DFT results

With r²SCAN, we obtain for W substituting for Hf (W_Hf) in Hf4Co7Ge6 [Im-3m] (substituted fraction x = 1/8) (remark: doubtful: the cells may be in different spin or electronic states, so their differences needn't come from the stated change) a substitution energy of 2.67 eV.

With GGA-PBEsol, we obtain for In substituting for Ge (In_Ge) (next to 3 Ge, 5 Mo and 2 Si) in Mo3Ge4Si2 [C2/m] (substituted fraction x = 1/12) a substitution energy of 1.26 eV.

With r²SCAN, we obtain for Pt substituting for Ni (Pt_Ni) (site 2 of 2) in RuNi4Si10 [C2/m] (substituted fraction x = 1/12) a substitution energy of -0.17 eV.

Calculations on Ga substituting for Zn (Ga_Zn) in CaMgZn2Al2 [P-3m1] (substituted fraction x = 1/12) with PET-OMAD-S (machine-learned potential) yield a substitution energy of -0.20 eV.

With SevenNet-0 (machine-learned potential), we obtain for Y substituting for Eu (Y_Eu) in EuBi2O4Br [P4/mmm] (substituted fraction x = 1/4) a substitution energy of -2.10 eV.

Calculations on P substituting for Se (P_Se) in Hf6PtSe2 [P31m] (substituted fraction x = 1/12) with r²SCAN yield a substitution energy of -0.97 eV.

Calculations on Li substituting for Ge (Li_Ge) in A15 V3Ge [Pm-3n] (substituted fraction x = 1/8) with GGA-PBEsol yield a substitution energy of 3.69 eV.

Calculations on Se substituting for Sb (Se_Sb) in In7As5Sb2 [C2/m] (substituted fraction x = 1/4) with GGA-PBEsol yield a substitution energy of -1.23 eV.

Calculations on Sn substituting for Zr (Sn_Zr) in ZrTa2NbN4 [P4mm] (substituted fraction x = 1/4) with GGA-PBEsol yield a substitution energy of 6.53 eV.

Calculations on Bi substituting for Mg (Bi_Mg) in MgCuSnS4 [Imma] (substituted fraction x = 1/4) with mBEEF (remark: doubtful: it includes the strain energy of another functional's geometry) yield a substitution energy of 1.56 eV.

With PET-OMAD-S (machine-learned potential), we obtain for Al substituting for Si (Al_Si) in FeSi-type TcSi (substituted fraction x = 1/16) a substitution energy of 0.67 eV.

With HSE06, we obtain for In substituting for Pd (In_Pd) (site 3 of 3) in Pd5Sn [C2/m] (substituted fraction x = 1/30) a substitution energy of -0.84 eV.